Calculated properties

With DFT-PBE, we obtain for Be15Ta6Ni8 [Fm-3m] a net moment per formula unit of 0.00 μB.
With DFT (r2SCAN), we obtain for Cr<sub>2</sub>VO<sub>5</sub> [Cc] a magnetic moment of 7.00 μB/formula unit.
Calculations on PdAu<sub>2</sub>Bi<sub>3</sub> [R3m] with DFT (r2SCAN) yield a magnetic moment of 0.00 μB/formula unit.
Calculations on Ti<sub>2</sub>FeAuCo<sub>2</sub>Al<sub>2</sub> [P-4m2] with DFT (LDA) (remark: not the ground state) yield a net magnetisation per formula unit of 0.67 μ_B.
With DFT (r2SCAN), we obtain for YScZr [C2/m] a net moment of 0.00 μB/formula unit.
Calculations on PbAl<sub>2</sub>S<sub>4</sub> [Cccm] with DFT (r2SCAN) yield a total magnetic moment of 0.00 μB/formula unit.
Calculations on PbFe2HfO6 [R32] with RPBE (remark: another spin order may be lower) yield a magnetic moment of 6.09 μB/formula unit.
With DFT (r2SCAN), we obtain for Na<sub>2</sub>AlSi<sub>3</sub>ON<sub>5</sub> [P2<sub>1</sub>] a total magnetic moment of 0.00 μB/formula unit.
Calculations on Mo2TeSe3 [P3m1] with r2SCAN+rVV10 yield a total magnetic moment of 0.00 μB per formula unit.
Calculations on Na<sub>6</sub>CrO<sub>5</sub> [Cmcm] with DFT (r2SCAN) (remark: another spin order may be lower) yield a net magnetic moment of 2.00 μB/formula unit.
With DFT (r2SCAN), we obtain for LaCoNiAs<sub>2</sub> [I-4m2] a total magnetic moment per formula unit of 0.00 μB.
With DFT-PBEsol, we obtain for Nb<sub>4</sub>VCo<sub>3</sub>N [R-3m] a total spin moment of 0.00 μB/formula unit.